According to DFT-r2SCAN, CrRh2Ir in P4/mmm has a conventional cell volume of 54.56 Å³ and a number of atoms in the cell of 4.
According to r2SCAN+rVV10, potassium hexabromotitanate (K₂TiBr₆) in Fm3̄m has a volume of the unit cell (Z = 4) of 1085 Å³.
At the PET-OMat-S (machine-learned potential) level, AsGaNi₂ in Pmc2₁ shows a unit cell volume of 110.2 Å³ and a number of formula units Z of 2.
At the DFT-r2SCAN level, tetragonal scheelite BiVO4 in I41/a shows a cell volume V (24 atoms) of 304.8 Å³.
At the DFT-r2SCAN level, CrTaTi in P4/nmm shows a cell volume of 95.64 Å³ and a number of formula units Z of 2.
According to DFT-r2SCAN, antifluorite Mg2Sn in Fm-3m has a cell volume V of 310.0 Å³ and a number of formula units Z of 4.
According to r2SCAN+rVV10, ZnPdO3 in P-31c has a volume of the conventional unit cell (20 atoms) of 210.8 Å³ and a volume per atom of 10.54 Å³.
According to DFT-r2SCAN, Al3GaC2O2 in Fmm2 has a unit cell volume of 365.3 Å³, a number of atoms in the cell of 32 and a volume per atom of 11.41 Å³.
According to DFT-r2SCAN, NaCl-type lithium hydride has a volume of the conventional unit cell of 64.30 Å³ and a number of atoms in the cell of 8.
At the AM05 level, CoGe₂RuY in I4̄m2 shows a unit cell volume of 163.5 Å³ and a number of atoms in the cell of 10.
According to vdW-DF-C09, anti-ThCr2Si2-type BiLa₂O₂ has a volume of the conventional unit cell (Z = 2) of 229.6 Å³ and a volume per atom of 22.96 Å³.
At the DFT-r2SCAN level, AgTi12B6O6N6 in P-62m shows a unit-cell volume of 323.0 Å³ and a number of formula units Z of 1.
At the DFT-r2SCAN level, IrMn₂N in P6̄m2 shows a cell volume V (Z = 1) of 40.17 Å³.
At the r2SCAN+rVV10 level, GaIn₃N₄ in P6₃mc shows a cell volume of 229.1 Å³ and a number of formula units Z of 2.
According to PET-OMAD-S (machine-learned potential), yttrium disilicide (YSi₂) in I4/mmm has a unit cell volume (Z = 2) of 123.3 Å³.
According to DFT-r2SCAN, Zn2SnSiP4 in I-4 has a volume of the conventional unit cell (16 atoms) of 331.2 Å³.
At the DFT-r2SCAN level, CaF₄Sr in P4/nmm shows a unit cell volume of 349.4 Å³, a number of formula units Z of 4 and a volume per atom of 14.56 Å³.
At the DFT-r2SCAN level, Pb2Ge2PAs3 in C2 shows a cell volume V (16 atoms) of 413.5 Å³.
At the DFT-r2SCAN level, tungsten monosulfide (WS) in P6̄m2 shows a unit-cell volume of 28.85 Å³, a number of formula units Z of 1 and a volume per atom of 14.42 Å³.
According to DFT-PBEsol, Ir₃Si in I4/mcm has a unit-cell volume of 217.4 Å³ and a number of formula units Z of 4.
According to RPBE, monoclinic bismuth manganite in C2/c has a unit-cell volume (Z = 8) of 521.2 Å³.
At the DFT-PBEsol level, CuNi₂Pt in P4/mmm shows a volume of the unit cell of 47.41 Å³ and a number of formula units Z of 1.
According to DFT-PBEsol, Nb₄S₅Te in Cm has a unit cell volume of 364.8 Å³, a number of formula units Z of 2 and a volume per atom of 18.24 Å³.
At the WC level, BiCaCu in P4/nmm shows a unit-cell volume of 142.4 Å³ and a number of formula units Z of 2.
According to r2SCAN+rVV10, HgCdAt4 in P-4m2 has a conventional cell volume (6 atoms) of 259.7 Å³ and a volume per atom of 43.29 Å³.
According to EAM (force field), Fe₃Pd in P3̄m1 has a volume of the conventional unit cell (Z = 4) of 204.5 Å³.
At the LAK level, Ca2NH in P-3m1 shows a unit cell volume of 66.35 Å³, a number of formula units Z of 1 and a volume per atom of 16.59 Å³.
At the DFT-HSE06 level, lithium orthotellurate (Li₆TeO₆) in R3̄ shows a unit-cell volume (hexagonal axes) of 384.3 Å³ and a number of formula units Z of 3.
At the DFT-r2SCAN level, BaAl(BO3)F2 in P-62c shows a volume of the unit cell of 193.8 Å³ and a number of formula units Z of 2.
At the BEEF-vdW level, BaPd₄Sn₄Sr in P1̄ shows a conventional cell volume of 257.8 Å³ and a number of formula units Z of 1.
According to MACE-MPA-0+D3(BJ) (machine-learned potential), hexagonal Na3Sb in P63/mmc has a conventional cell volume (Z = 2) of 220.0 Å³.
According to PBE+D3(BJ), Br₄CaCd in C2/m has a unit cell volume (Z = 2) of 365.6 Å³ and a volume per atom of 30.47 Å³.